DFT results

Task: estimate the r²SCAN result for the Y-Fe-Ga compound YFe6Ga6 (space group Immm).
Answer: energy above the ground-state hull 0.0 meV atom⁻¹, E_coh per atom 4.06 eV/atom, total density of states (TDOS) at EF 0.42 per eV per atom, bare Sommerfeld coefficient 12.9 mJ/(mol K²) and density 7.57 g/cm3

Task: estimate the PBEsol+DMFT result for Mn3B4 (space group Immm) (-2.4% biaxial strain in the (100) plane).
Answer: γel 57.631 mJ/(mol K²)